{"compound": "GaMg (110)", "space_group": "I4₁/a, no. 88", "method": "DFT (r2SCAN)", "work function φ [eV]": 3.8}